DFT results

When NaIrS2 [R-3m] is calculated with r2SCAN, the lattice thermal conductivity (κ_xx + κ_yy + κ_zz)/3 at room temperature is 12.00 W/(m K), the κ_lat ⊥ c at room temperature is 16.99 W/(m K) and the directionally averaged lattice thermal conductivity at room temperature without isotope scattering is 12.07 W/(m K).